Computed values

1. Ba3BN3 (space group P4/mmm): r²SCAN convex hull distance ΔE_hull 8 meV/atom, cohesive energy (E_coh) 4.81 eV/atom, ρ 5.23 g/cc